DFT results

## Na<sub>2</sub>S (disodium sulfide) in P-62m, hexagonal
PBEsol, harmonic results
PBEsol first phonon gap edge ratio (upper/lower, 1 if gapless): 1
E<sub>ZPE</sub> from PBEsol phonons: 30.2 meV/atom
harmonic lattice entropy at 298 K from PBEsol phonons: 100.8 J/(mol K)
expt.: Na2S (Fm-3m): standard entropy 23.4 cal/(mol K) (298 K)

## Ra2LaBiO6 in R-3
PBEsol, harmonic results
PBEsol first phonon gap edge ratio (upper/lower, 1 if gapless): 1.28
E<sub>ZPE</sub> from PBEsol phonons: 43.6 meV/atom
harmonic lattice entropy at 298 K from PBEsol phonons: 311 J/(mol K)

## ErMgGa<sub>3</sub> in Imma, orthorhombic
PBEsol, harmonic results
PBEsol first phonon gap edge ratio (upper/lower, 1 if gapless): 1
E<sub>ZPE</sub> from PBEsol phonons: 27.1 meV/atom
harmonic lattice entropy at 298 K from PBEsol phonons: 183.5 J/(mol K)

## Ti<sub>2</sub>O<sub>3</sub>(CNO)<sub>2</sub> in P-1, triclinic
PBEsol, harmonic results
PBEsol first phonon gap edge ratio (upper/lower, 1 if gapless): 1.35
E<sub>ZPE</sub> from PBEsol phonons: 89.8 meV/atom
harmonic lattice entropy at 298 K from PBEsol phonons: 220 J/(mol K)

## Ti<sub>2</sub>CN in R-3m, rhombohedral
PBEsol, harmonic results
PBEsol first phonon gap edge ratio (upper/lower, 1 if gapless): 1.14
E<sub>ZPE</sub> from PBEsol phonons: 79.7 meV/atom
harmonic lattice entropy at 298 K from PBEsol phonons: 53.6 J/(mol K)

## La<sub>2</sub>LuScO<sub>6</sub> in R3, rhombohedral
PBEsol, harmonic results
PBEsol first phonon gap edge ratio (upper/lower, 1 if gapless): 1.06
E<sub>ZPE</sub> from PBEsol phonons: 53.8 meV/atom
harmonic lattice entropy at 298 K from PBEsol phonons: 237 J/(mol K)

## Gd2CuCoO6 in R-3
PBEsol, harmonic results
PBEsol first phonon gap edge ratio (upper/lower, 1 if gapless): 1.11
E<sub>ZPE</sub> from PBEsol phonons: 56.7 meV/atom
harmonic lattice entropy at 298 K from PBEsol phonons: 237 J/(mol K)

## KPd2O3 in R-3m, element: K
PBEsol, harmonic results
PBEsol first phonon gap edge ratio (upper/lower, 1 if gapless): 1.13
E<sub>ZPE</sub> from PBEsol phonons: 59.6 meV/atom
harmonic lattice entropy at 298 K from PBEsol phonons: 133.2 J/(mol K)
K-projected mean phonon frequency from PBEsol: 132 1/cm
mean force constant of K (PBEsol): 44 N/m

## MgMnAlH<sub>6</sub> in F-43m, cubic
PBEsol, harmonic results
PBEsol first phonon gap edge ratio (upper/lower, 1 if gapless): 1.09
E<sub>ZPE</sub> from PBEsol phonons: 150.0 meV/atom
harmonic lattice entropy at 298 K from PBEsol phonons: 95.4 J/(mol K)
vibrational heat capacity at 298 K from PBEsol harmonic phonon calculations: 110.7 J/(mol K)

## Lu2TeO6 in P42/mnm
PBEsol, harmonic results
PBEsol first phonon gap edge ratio (upper/lower, 1 if gapless): 1.05
E<sub>ZPE</sub> from PBEsol phonons: 64.3 meV/atom
harmonic lattice entropy at 298 K from PBEsol phonons: 189.0 J/(mol K)

## CsCuMoSe<sub>4</sub> in I-4, tetragonal, element: Cs
PBEsol, harmonic results
PBEsol first phonon gap edge ratio (upper/lower, 1 if gapless): 1.07
E<sub>ZPE</sub> from PBEsol phonons: 26.3 meV/atom
harmonic lattice entropy at 298 K from PBEsol phonons: 294.7 J/(mol K)
Cs-projected mean phonon frequency from PBEsol: 49 1/cm
mean force constant of Cs (PBEsol): 20 N/m
1D u<sub>rms</sub> (Cs, 0 K, PBEsol): 0.0532 Å

## SrY2BeO5 in I4/mcm
PBEsol, harmonic results
PBEsol first phonon gap edge ratio (upper/lower, 1 if gapless): 1.02
E<sub>ZPE</sub> from PBEsol phonons: 65.5 meV/atom
harmonic lattice entropy at 298 K from PBEsol phonons: 172.8 J/(mol K)

## CrGe<sub>2</sub> in I4/mmm, tetragonal, element: Ge
PBEsol, harmonic results
PBEsol first phonon gap edge ratio (upper/lower, 1 if gapless): 1
E<sub>ZPE</sub> from PBEsol phonons: 37.6 meV/atom
harmonic lattice entropy at 298 K from PBEsol phonons: 83.4 J/(mol K)
vibrational heat capacity at 298 K from PBEsol harmonic phonon calculations: 68.7 J/(mol K)
Ge-projected mean phonon frequency from PBEsol: 185 1/cm
1D u<sub>rms</sub> (Ge, 298 K, PBEsol): 0.066 Å

## ordered K<sub>1.5</sub>Na<sub>0.5</sub>O in Ibam, orthorhombic, element: Na
PBEsol, harmonic results
PBEsol first phonon gap edge ratio (upper/lower, 1 if gapless): 1
E<sub>ZPE</sub> from PBEsol phonons: 32.2 meV/atom
harmonic lattice entropy at 298 K from PBEsol phonons: 99.0 J/(mol K)
Na-projected mean phonon frequency from PBEsol: 158 1/cm
mean force constant of Na (PBEsol): 39 N/m
1D u<sub>rms</sub> (Na, 0 K, PBEsol): 0.0761 Å

## NaSmNiO<sub>4</sub> in I4mm, tetragonal
PBEsol, harmonic results
PBEsol first phonon gap edge ratio (upper/lower, 1 if gapless): 1.15
E<sub>ZPE</sub> from PBEsol phonons: 58.2 meV/atom
harmonic lattice entropy at 298 K from PBEsol phonons: 151.2 J/(mol K)

## LiVWO<sub>6</sub> in R3, rhombohedral
PBEsol, harmonic results
PBEsol first phonon gap edge ratio (upper/lower, 1 if gapless): 1.34
E<sub>ZPE</sub> from PBEsol phonons: 73.8 meV/atom
harmonic lattice entropy at 298 K from PBEsol phonons: 158.4 J/(mol K)